Computed values

[r2SCAN meta-GGA] Bi2In4S9 in P-3c1: elastic constant C11 = 116 GPa, elastic constant C12 = 66.1 GPa, elastic constant C13 = 54.8 GPa, elastic constant C33 = 105 GPa, elastic constant C44 = 23.4 GPa, elastic constant C14 = 0.7 GPa
[r²SCAN+rVV10] Pnma IrSi(011) on Fm-3m SrO(100) (remark: this method failed a lab check: work of separation): interface separation energy = 1.81 J/m^2